DFT results

[DFT (r2SCAN)] MoIr2 in Pnma: unit cell volume = 174.4 Å³, number of atoms in the cell = 12